Calculated properties

Compound; Symmetry; Method; Result
In2AlGaS6; R3; PET-OMAD-S (machine-learned potential); unit-cell volume (hexagonal axes, 30 atoms) 591.0 Å³
SrSeO3; P21/m; GGA-PBE; "unit cell volume 161.1 Å³; number of formula units Z 2"
CuAu-type BiNa; -; revPBE; "conventional cell volume (Z = 1) 60.17 Å³; volume per atom 30.09 Å³"
YTaSe4; C2/c; r²SCAN; "unit-cell volume (24 atoms) 599.4 Å³; volume per atom 24.97 Å³"